## Zr2Ir (I4/mcm)
DFT (r2SCAN) results
ΔH$_{f}$: -0.73 eV atom⁻¹

## monoclinic C$_{12}$H$_{20}$O$_{5}$ (C2, no. 5)
r2SCAN+rVV10 results
E_above_hull: 158 meV atom⁻¹
atomisation energy per atom: 4.51 eV atom⁻¹
volumetric mass density: 1.38 g/cm³

## orthorhombic Ca$_{2}$BiSb$_{2}$ (calcium bismuth antimonide) (Immm, no. 71)
DFT (r2SCAN) results
lowest zone-center optical phonon frequency (negative if imaginary): 55.80 cm-1

## tetragonal La$_{2}$Pt$_{3}$InSn$_{4}$ intermetallic (P$\bar{4}$m2, no. 115)
DFT (r2SCAN) results
magnitude of C$_{Q}$(In): 201 MHz
highest In NQR frequency: 33.5 MHz

## orthorhombic TaMo$_{2}$Si$_{6}$ (tantalum molybdenum silicide) (C222, no. 21)
DFT (r2SCAN) results
interband contribution to ε$_{2}$ at 3 eV: 21
interband contribution to ε$_{2}$ at 5 eV: 23

## cubic Cr$_{4}$RuPd intermetallic (F$\bar{4}$3m, no. 216)
DFT (r2SCAN) results
average Bader volume of Cr: 10.2 Å³
average Bader volume of Ru: 16.9 Å³
average Bader volume of Pd: 16.1 Å³

## TaTiSi (Fmmm)
hybrid DFT (HSE06) results
ΔH$_{f}$: -0.74 eV atom⁻¹

## NaYb(CO3)F2 (Pnma)
DFT (r2SCAN) results
electric field gradient V$_{zz}$ at Na: -0.98 ×10²¹ V/m²
EFG asymmetry parameter η at the Na site: 0.78
magnitude of C$_{Q}$(Na): 2.47 MHz
highest Na NQR frequency: 1.36 MHz
electric field gradient V$_{zz}$ at C: 2.83 ×10²¹ V/m²
EFG asymmetry parameter η at the C site: 0.11